Computed values

Crystal & Symmetry & Case & Functional & γ [mJ/(mol K²)] & experiment \\
\hline
MoAg & #166 & - & PBEsol+DMFT & 4.040 & - \\
HfTa2Mn3 & - & (110) film, about 9 Å thick, with Re for the outermost Mn & PBEsol+DMFT & 13.734 & - \\
Nb2CN & Cmc21 & - & PBEsol+DMFT & 5.096 & - \\
NbCo5 & Cmmm & (100) surface, 3.6 Å film & PBEsol+DMFT & 168.90 & - \\
Ni$_{3}$PtAl$_{8}$ & #221 & - & PBEsol+DMFT & 11.16 & - \\
NiGe$_{3}$S$_{4}$ & #47 & on the lattice of SnGe3S4 & PBEsol+DMFT & 27.352 & - \\
FeTi & #166 & - & PBEsol+DMFT & 1.528 & FeTi (CsCl type, Pm-3m): Sommerfeld coefficient = 0.18 mJ/(mol K²) (annealed) \\
MgCoIrSn & F-43m & -1.5% biaxial strain in the (110) plane & PBEsol+DMFT & 10.808 & - \\
Ti$_{2}$CrIr$_{2}$NiGa$_{2}$ & #115 & - & PBEsol+DMFT & 28.288 & - \\
Co2PtNi3 & R-3m & - & PBEsol+DMFT & 128.04 & - \\
Ti$_{3}$Ni$_{2}$Ga & #123 & - & PBEsol+DMFT & 19.722 & - \\
TiTaSi$_{2}$ & #10 & - & PBEsol+DMFT & 7.932 & - \\